Simulation summary

Crystal  Symmetry  Case  Method  Remark  Formation energy with Fermi level at valence band top (charge +1) [eV]  Formation energy with Fermi level at valence band top (charge 0) [eV]
MgSnN$_{2}$  I$\bar{4}$2d  Al$_{\mathrm{Mg}}$, in equilibrium with the host's decomposition products  r2SCAN with HSE06 band edges  -  -1.35  0.80
ordered CdSe$_{0.2}$S$_{0.8}$  R3m  Tb$_{\mathrm{Cd}}$, Wyckoff position 3a at (0, 0, 0.8), chemical potentials most favourable to the defect  r2SCAN+rVV10 with HSE06 band edges  further charges may be stable  -0.35  1.34